{"compound": "C30H26N4S4", "space_group": "P-1", "method": "r²SCAN+SOC", "electronic band gap at the r2SCAN+SOC level [eV]": 3.17}
{"compound": "Ni7Pt2Cu", "space_group": "P-1", "method": "r²SCAN", "ΔEf [eV per atom]": -0.04}
{"compound": "Y6SbSe5", "space_group": "C2/m", "method": "r²SCAN+rVV10", "average Bader volume of Y [Å³]": 16.2, "average Bader volume of Sb [Å³]": 39.1, "average Bader volume of Se [Å³]": 31.8}
{"compound": "Au2AgPd2Zn2", "space_group": "C2/m", "method": "PBEsol", "remark": "without LO-TO splitting", "highest-frequency Γ mode without LO–TO splitting [cm^-1]": 210}
{"compound": "Ag2LaSi2", "space_group": "P4/nmm, No. 129", "method": "r²SCAN", "closest Ag–Si contact distance [Å]": 2.50, "closest La–Si contact distance [Å]": 3.34}
{"compound": "AlAs4GaHgSi", "space_group": "I-4, No. 82", "method": "HSE06", "ΔEf [eV per atom]": -0.29}
{"compound": "La2S5Th", "space_group": "Pnma, No. 62", "method": "r²SCAN", "mean polar LO phonon energy [meV]": 35}
{"compound": "Mg2O8V3", "space_group": "P63mc, No. 186", "method": "r²SCAN+U", "magnetic polarization J [T]": 0.26}
{"compound": "Ge9Ir2V2", "space_group": "Imm2, No. 44", "system": "temperature: 300", "method": "Boltzmann equation in r²SCAN", "orientationally averaged κ_lat at 300 K from r2SCAN [W m-1 K-1]": 12.9, "mean ratio of phonon line width to phonon frequency at 300 K (DFT-BTE, r2SCAN) [%]": 0.51, "relative coherence contribution to the lattice thermal conductivity at 300 K (BTE, r2SCAN) [%]": 1.89}
{"compound": "molybdenum diselenide (MoSe2)", "space_group": "P-6m2, No. 187", "method": "r²SCAN+rVV10", "remark": "has imaginary modes", "most negative vibrational frequency of the lattice [cm^-1]": -10, "phonon cutoff frequency [cm^-1]": 355}
{"compound": "Cr2GaKO8", "space_group": "C2/m, No. 12", "method": "r²SCAN", "incompressibility [GPa]": 34}
{"compound": "AlCrO3", "space_group": "P63/mmc, No. 194", "method": "r²SCAN", "calculated band gap Eg [eV]": 3.08}
{"compound": "Hf2NbTe2", "space_group": "I4/mmm, No. 139", "method": "r²SCAN+rVV10", "shear modulus G [GPa]": 38.5, "Young's modulus [GPa]": 94.7, "Poisson ratio (ν)": 0.23, "ρ [g/cm3]": 9.75, "B [GPa]": 45.8, "universal anisotropy factor AU": 2.6}
{"compound": "CuFeLa2O6", "space_group": "C2/m, No. 12", "method": "HSE06", "calculated band gap Eg [eV]": 1.31}
{"compound": "NiPt3", "space_group": "Pmmn, No. 59", "method": "r²SCAN+SOC", "magneto-crystalline anisotropy energy density K_MCA [MJ/m³]": 4.29, "magnetocrystalline anisotropy (MCA) [meV per magnetic atom]": 1.5, "magnetic anisotropy field HK [T]": 29, "magnetic hardness parameter κ": 6.23, "theoretical limit of the magnetic energy product (BH)_max [kJ/m³]": 28, "magnetization due to electron spin [T]": 0.37}
{"compound": "CaO3Tc", "space_group": "Pnma, No. 62", "method": "r²SCAN", "electric field gradient Vzz at Ca [×10²¹ V/m²]": -2.14, "quadrupole asymmetry parameter for calcium": 0.05, "magnitude of the Ca quadrupole coupling constant [MHz]": 2.11, "highest Ca NQR frequency [MHz]": 0.452, "electric field gradient Vzz at Tc [×10²¹ V/m²]": -0.85, "quadrupole asymmetry parameter for technetium": 0.66}